Calculated properties

We ran RPBE on a (11-21)-oriented InMgTm surface (space group P-62m, No. 189) (remark: on the MgIn side of (11−21), next to In, Mg and Tm) and found that its energy of H2's fragments side by side in RPBE is -0.76 eV.